Calculated properties

We ran r2SCAN+U and HSE06 on huntite-type CeSc₃(BO₃)₄ (remark: signs depend on the cell's orientation) and found that its piezoelectric modulus d11 is -11.9 pC/N and its piezoelectric modulus d14 is 25.7 pC/N. When ilmenite-type MgTiO₃ is calculated with r²SCAN, the density is 3.90 g/cc, the E_compound − E_competing phases is -20 meV atom⁻¹ and the cohesive energy Ec is 6.22 eV/atom. Measurements on it find a density of 3.85 g/cm³ (hexagonal, 298 K). We ran r²SCAN on MoNi₄Cu₂ [Cmmm, #65] and found that its μ_0M_s is 0.043 T and its spin polarization at EF is -11 %. When a two-dimensional (2D) nanosheet of VMoNbS₆ [Cm, #8] (1-layer slab) is calculated with r2SCAN+D3(BJ), the energy of cleavage is 0.49 J m-2. We ran r2SCAN+rVV10 on C₂₀H₁₀La₂O₁₈ [P-1, #2] and found that its ∂Eg/∂p is 28.3 meV/GPa, its calculated dE_g/d ln V is -1.10 eV, its calculated hydrostatic deformation potential of the lowest direct gap (dE/d ln V) is -0.93 eV and its bulk modulus under hydrostatic loading is 39.0 GPa. When interstitial O in HfZrO4 [P-1] is calculated with r2SCAN with HSE06 band edges, the zero-phonon energy for electron capture at a centre of charge 0 is 2.74 eV and the classical electron capture barrier ΔEb (initial charge 0) is 0.00 eV. We ran r²SCAN on KZnAuSe₂ [Cmme, #67] and found that its calculated bandgap is 1.69 eV. When GdPtF₇ [P2₁/c, #14] is calculated with r²SCAN, the F 2p orbital occupancy per atom is 5.5 and the mean energy of the filled fluorine 2p states measured from the valence band edge is -3.33 eV.